Simulation summary

cubic H6OsSr2 in Fm-3m; r2SCAN meta-GGA; cell volume: 441.7 Å³; number of formula units Z: 4; volume per atom: 12.27 Å³
NaAg2InCl6 in R3; GGA-PBEsol; cell volume (hexagonal axes, Z = 3): 710.2 Å³
triclinic Ga2S2Se2Zn in P1; r2SCAN meta-GGA; cell volume (7 atoms): 158.0 Å³; volume per atom: 22.57 Å³
MgCdSn2O4 in Pm; MACE-MPA-0 (machine-learned potential); cell volume: 131.7 Å³; number of formula units Z: 1
HfZr2W3N6 in P3; GGA-PBE; cell volume (12 atoms): 141.5 Å³
monoclinic As5Ba3Hf3P in Cm; r2SCAN meta-GGA; cell volume (Z = 2): 630.3 Å³
tetragonal BLaNiRh2 in P4/mmm; GGA-PBEsol; cell volume (5 atoms): 72.39 Å³
hexagonal Mo2NiRu3 in P-6m2; GGA-PBEsol; cell volume (Z = 1): 81.68 Å³
tetragonal Co4NbTe4 in I4/m; r2SCAN meta-GGA; cell volume (18 atoms): 374.0 Å³; volume per atom: 20.78 Å³
β-gallium selenide; r2SCAN+D3(BJ); cell volume (8 atoms): 196.7 Å³; volume per atom: 24.59 Å³
ZnO in F-43m; GGA-PBE; cell volume: 98.56 Å³; number of formula units Z: 4
Ni2Cu49Ge6 in Cm; GGA-PBEsol; cell volume (114 atoms): 1333 Å³
sphalerite zinc selenide; RPBE+D3; cell volume (8 atoms): 182.5 Å³
orthorhombic FNbO3Sn in Pna21; HSE06 hybrid DFT; cell volume (24 atoms): 351.4 Å³; volume per atom: 14.64 Å³
Ga3BN2As2 in P1; PET-OMat-S (machine-learned potential); cell volume (Z = 1): 120.9 Å³; volume per atom: 15.11 Å³
tetragonal Br4Cl2KV in I-4m2; GGA-PBEsol; cell volume: 475.4 Å³; number of atoms in the cell: 16
rhombohedral C7Si4Ti3 in R3m; vdW-DF3-opt2; cell volume (hexagonal axes, 42 atoms): 484.2 Å³; volume per atom: 11.53 Å³
monoclinic Ba2O8SrV2 in P21/m; r2SCAN meta-GGA; cell volume: 395.5 Å³; number of formula units Z: 2
LaCuNb2O7Cl in Pbam; r2SCAN meta-GGA; cell volume (Z = 4): 709.4 Å³
cubic C3Hf4N in Pm-3m; r2SCAN meta-GGA; cell volume: 97.53 Å³; number of atoms in the cell: 8; volume per atom: 12.19 Å³
V3Si2 in P4/mbm; HSE06 hybrid DFT; cell volume (Z = 2): 127.5 Å³
monoclinic GaNbO6Ru in P2/c; r2SCAN meta-GGA; cell volume (Z = 8): 759.6 Å³; volume per atom: 10.55 Å³
rhombohedral CdPbSnTe4 in R3m; rev-vdW-DF2; cell volume (hexagonal axes): 685.9 Å³; number of atoms in the cell: 21
hexagonal EuFe5 in P6/mmm; GGA-PBEsol; cell volume: 82.39 Å³; number of atoms in the cell: 6